With r²SCAN, we obtain for Ag2Ga2TeS3 (space group C2) (at 300 K) a frequency below which heat is carried in 100 nm grains (50%) of 36 cm-1 and a frequency below which heat is carried in 100 nm grains (90%) of 143 cm-1.

With r²SCAN+rVV10, we obtain for orthorhombic GaInSeS2 (space group Cmc2_1, no. 36) (300 K) a frequency below which heat is carried in 100 nm grains (50%) of 50 cm-1 and a frequency below which heat is carried in 100 nm grains (90%) of 109 cm-1.

With r²SCAN, we obtain for BaLa2(Te3O8)(TeO3)2 (space group C2/c) (at 300 K) a frequency below which heat is carried in 100 nm grains (50%) of 36 cm-1 and a frequency below which heat is carried in 100 nm grains (90%) of 245 cm-1.

With r²SCAN, we obtain for orthorhombic MnCuSbS4 (space group Imma, no. 74) (300 K) a frequency below which heat is carried in 100 nm grains (50%) of 51 cm-1 and a frequency below which heat is carried in 100 nm grains (90%) of 128 cm-1.

Calculations on tetragonal ScAgTe2 (space group P-42_1m, no. 113) (300 K) with r²SCAN+rVV10 yield a frequency below which heat is carried in 100 nm grains (50%) of 40 cm-1 and a frequency below which heat is carried in 100 nm grains (90%) of 164 cm-1.

With r²SCAN+rVV10, we obtain for orthorhombic La2OTe2 (space group Ibam, no. 72) (600 K) a frequency below which heat is carried in 100 nm grains (50%) of 47 cm-1 and a frequency below which heat is carried in 100 nm grains (90%) of 130 cm-1.

Calculations on kyawthuite (BiSbO4) (600 K) with r²SCAN yield a frequency below which heat is carried in 100 nm grains (50%) of 68 cm-1 and a frequency below which heat is carried in 100 nm grains (90%) of 424 cm-1.

Calculations on CrVMo2O6 (space group R3) (at 300 K) with r²SCAN+U yield a frequency below which heat is carried in 100 nm grains (50%) of 119 cm-1 and a frequency below which heat is carried in 100 nm grains (90%) of 256 cm-1.

With r²SCAN, we obtain for gamma-MnS (space group P6_3mc, no. 186) (300 K) a frequency below which heat is carried in 100 nm grains (50%) of 65 cm-1 and a frequency below which heat is carried in 100 nm grains (90%) of 123 cm-1.

Calculations on orthorhombic CuLuS2 (space group Pnma, no. 62) (300 K) with r²SCAN yield a frequency below which heat is carried in 100 nm grains (50%) of 44 cm-1 and a frequency below which heat is carried in 100 nm grains (90%) of 124 cm-1.

Calculations on orthorhombic CrAsS3 (space group Pnma, no. 62) (600 K) with r²SCAN+rVV10 yield a frequency below which heat is carried in 100 nm grains (50%) of 97 cm-1 and a frequency below which heat is carried in 100 nm grains (90%) of 173 cm-1.

Calculations on rhombohedral KVS2O8 (space group R-3, no. 148) (300 K) with r²SCAN+U yield a frequency below which heat is carried in 100 nm grains (50%) of 86 cm-1 and a frequency below which heat is carried in 100 nm grains (90%) of 337 cm-1.

With r²SCAN+rVV10, we obtain for MgSe (space group R3m) (at 300 K) a frequency below which heat is carried in 100 nm grains (50%) of 74 cm-1 and a frequency below which heat is carried in 100 nm grains (90%) of 125 cm-1.

Calculations on HoMoB4 (space group Pbam) (at 600 K) with r²SCAN yield a frequency below which heat is carried in 100 nm grains (50%) of 103 cm-1 and a frequency below which heat is carried in 100 nm grains (90%) of 438 cm-1.

With r²SCAN, we obtain for Cd4ZnS5 (space group R3m) (at 300 K) a frequency below which heat is carried in 100 nm grains (50%) of 48 cm-1 and a frequency below which heat is carried in 100 nm grains (90%) of 107 cm-1.

Calculations on orthorhombic ordered Hg0.5Zn0.5Se (space group Pmn2_1, no. 31) (300 K) with r²SCAN+rVV10 yield a frequency below which heat is carried in 100 nm grains (50%) of 60 cm-1 and a frequency below which heat is carried in 100 nm grains (90%) of 106 cm-1.

With r²SCAN, we obtain for rhombohedral In3O3N (space group R-3m, no. 166) (600 K) a frequency below which heat is carried in 100 nm grains (50%) of 70 cm-1 and a frequency below which heat is carried in 100 nm grains (90%) of 172 cm-1.

Calculations on cubic Zr2Ac2O7 (space group Fd-3m, no. 227) (300 K) with r²SCAN yield a frequency below which heat is carried in 100 nm grains (50%) of 75 cm-1 and a frequency below which heat is carried in 100 nm grains (90%) of 276 cm-1.

Calculations on monoclinic NaKSi2O5 (space group P2_1/c, no. 14) (300 K) with r²SCAN yield a frequency below which heat is carried in 100 nm grains (50%) of 75 cm-1 and a frequency below which heat is carried in 100 nm grains (90%) of 606 cm-1.

With r²SCAN+U, we obtain for triclinic SmMnSe2O6Cl (space group P-1, no. 2) (300 K) a frequency below which heat is carried in 100 nm grains (50%) of 45 cm-1 and a frequency below which heat is carried in 100 nm grains (90%) of 143 cm-1.

Calculations on β-Li3PO4 (300 K) with r²SCAN yield a frequency below which heat is carried in 100 nm grains (50%) of 118 cm-1 and a frequency below which heat is carried in 100 nm grains (90%) of 225 cm-1.

With r²SCAN, we obtain for α-RuP4 (space group P2_1/c, no. 14) (300 K) a frequency below which heat is carried in 100 nm grains (50%) of 129 cm-1 and a frequency below which heat is carried in 100 nm grains (90%) of 252 cm-1.

Calculations on monoclinic BiAgSr2O6 (space group P2_1/c, no. 14) (600 K) with r²SCAN yield a frequency below which heat is carried in 100 nm grains (50%) of 52 cm-1 and a frequency below which heat is carried in 100 nm grains (90%) of 165 cm-1.

With r²SCAN, we obtain for orthorhombic Ga2YLaO6 (space group Pmc2_1, no. 26) (600 K) a frequency below which heat is carried in 100 nm grains (50%) of 72 cm-1 and a frequency below which heat is carried in 100 nm grains (90%) of 298 cm-1.